{"compound": "TaMo3", "space_group": "P4/mmm", "method": "DFT (PBE)", "unit-cell volume (4 atoms) [Å³]": 65.56}
{"compound": "intermetallic Zr5Al", "space_group": "P-62m", "method": "DFT (r2SCAN)", "unit-cell volume [Å³]": 132.7, "number of atoms in the cell": 6}
{"compound": "thorium rhenium boride (ThRe2B2)", "space_group": "Fddd", "method": "DFT (r2SCAN)", "unit-cell volume (Z = 8) [Å³]": 620.8}
{"compound": "NaH3Se2O6", "space_group": "P21/c", "method": "r²SCAN+D3", "unit-cell volume [Å³]": 277.0, "number of atoms in the cell": 24}
{"compound": "intermetallic HfVAl", "space_group": "P4/nmm", "method": "PET-OMat-S (machine-learned potential)", "unit-cell volume (Z = 2) [Å³]": 104.6}
{"compound": "magnesium mercury zinc sulfide (MgHgZn2S4)", "space_group": "R3m", "method": "DFT (r2SCAN)", "unit-cell volume (hexagonal axes) [Å³]": 524.3, "number of formula units Z": 3}
{"compound": "Zn6Se2TeS3", "space_group": "P1", "method": "DFT (r2SCAN)", "unit-cell volume [Å³]": 263.6, "number of atoms in the cell": 12}
{"compound": "intermetallic Ta4Nb3Ti", "space_group": "P4/mmm", "method": "DFT (r2SCAN)", "unit-cell volume [Å³]": 143.2, "number of atoms in the cell": 8}
{"compound": "intermetallic LiMg14Sn", "space_group": "Amm2", "method": "PET-OMat-S (machine-learned potential)", "unit-cell volume [Å³]": 721.5, "number of formula units Z": 2}
{"compound": "Cs2GeF6", "space_group": "Fm-3m", "method": "DFT (LDA)", "unit-cell volume (36 atoms) [Å³]": 658.5}
{"compound": "intermetallic HfRe2", "space_group": "P63/mmc", "method": "DFT (r2SCAN)", "unit-cell volume (12 atoms) [Å³]": 205.2}
{"compound": "omega-phase Ti", "method": "HISS", "unit-cell volume (3 atoms) [Å³]": 50.49, "volume per atom [Å³]": 16.83}